| Formula | Theory | Remark | Hole barrier from the lower sheet into the upper [eV] |
|---|---|---|---|
| MoSe2/TiNBr heterobilayer | r²SCAN+rVV10 with HSE06 band edges | unreliable, as it has next to no gap; this method failed a lab check: barrier for holes | -1.34 |
| ZrSe2 on TeO2 | r²SCAN+rVV10 with HSE06 band edges | this method failed a lab check: barrier for holes | -0.639 |
| Bi2Te3/PbI2 heterobilayer | r²SCAN+rVV10 with HSE06 band edges | this method failed a lab check: barrier for holes | -1.194 |
| HfSSe/PdSe2 heterobilayer | r²SCAN+rVV10 with HSE06 band edges | this method failed a lab check: barrier for holes | 0.198 |
| MoTe2/MoSi2N4 heterobilayer | r²SCAN+rVV10 with HSE06 band edges | this method failed a lab check: barrier for holes | -0.956 |
| In2Se3-oct/ZrSe2 heterobilayer | r²SCAN+rVV10 with HSE06 band edges | this method failed a lab check: barrier for holes | 0.870 |
| WTe2/WS2 heterobilayer | r²SCAN+rVV10 with HSE06 band edges | this method failed a lab check: barrier for holes | -1.092 |
| SnSe2/ZrNI heterobilayer | r²SCAN+rVV10 with HSE06 band edges | this method failed a lab check: barrier for holes | 1.124 |
| MoxW1−xTe2 (x = 0.25)/WSSe heterobilayer | r²SCAN+rVV10 with HSE06 band edges | this method failed a lab check: barrier for holes | -0.385 |
| PtSTe/ZrNBr heterobilayer | r²SCAN+rVV10 with HSE06 band edges | unreliable, as it has next to no gap; this method failed a lab check: barrier for holes | -2.06 |
| InSe on GeBi2Te4 | r²SCAN+rVV10 with HSE06 band edges | this method failed a lab check: barrier for holes | 1.090 |
| SnSb2Te4/Bi2Se3 heterobilayer | r²SCAN+rVV10 with HSE06 band edges | unreliable, as it has next to no gap; this method failed a lab check: barrier for holes | -0.648 |